DFT results

[r2SCAN meta-GGA] AuSn₂ [I4/mcm]: net moment per formula unit = 0.00 μB
[LDA (VWN)] AgRuAu₂ [I4̄m2] (remark: another spin order may be lower): net moment per formula unit = 1.51 μB
[r²SCAN+rVV10] Sr₇Bi₂₃O₄₀ [C2/m]: net moment per formula unit = 0.00 μB
[r²SCAN+rVV10] thallium arsenic selenide [R3m]: net moment per formula unit = 0.00 μB
[r²SCAN+rVV10] CrOCl [Pmmn] (remark: the magnetic order is undecided): net moment per formula unit = 3.0 μB
[r2SCAN meta-GGA] NiAs-type titanium monoantimonide (remark: the magnetic order is undecided): net moment per formula unit = 0.00 μB
[r2SCAN meta-GGA] Nd₄Sb₂O [I4/mmm] (remark: 4f moments left out): net moment per formula unit = 0.00 μB
[r²SCAN0] Ba3BiMg8(PO4)8 [P-1] (remark: the magnetic order is undecided): net moment per formula unit = 1.00 μB